Simulation summary

triclinic Ag₂Mo₂O₇, carbon on the oxygen site, on the 2i (0.14, 0.75, 0.84) site by HSE06 => transition level above valence band (+4/+1) 1.45 eV, transition level below conduction band (+4/+1) 1.63 eV, transition level above valence band (-1/-2) 2.05 eV, transition level below conduction band (-1/-2) 1.04 eV
pre-perovskite PbTiO₃ [I4/m], scandium on the titanium site by r2SCAN, against HSE06's band edges => defect's donor level, below the conduction-band bottom 2.80 eV, defect's acceptor level, above the valence-band top 0.73 eV, defect's deepest level, from the nearer band edge 0.73 eV
In3CrO6 [R-3] by r2SCAN+U => nearest neighbours (Cr–O) 1.99 Å, nearest neighbours (In–O) 2.13 Å
Ba₃Bi₂WO₉ [P3̄c1] by r2SCAN shifted to the HSE06 gap + SOC => theoretical onset above band gap 0.08 eV, onset of direct absorption at 10 per μm 2.82 eV, direct absorption at 589 nm 1.4 per μm, efficiency of an ideal solar cell 0.5 μm thick by direct absorption 20.4 %